Computed values

r2SCAN+U run on Co₂V₂O₇ (No. 12) (remark: without LO-TO splitting) finished: top optical phonon = 909 cm⁻¹
MACE-MPA-0 (machine-learned potential) run on Ti₄IrAu (No. 123) (remark: without LO-TO splitting) finished: top optical phonon = 332 cm⁻¹
HSE12s run on NaGaSe₂O₈ (No. 12) (remark: without LO-TO splitting) finished: top optical phonon = 1052 cm⁻¹
DFT (PBEsol) run on Ti2WNi (Fm-3m), +1.5% uniaxial strain along [001] (remark: without LO-TO splitting) finished: top optical phonon = 283 cm⁻¹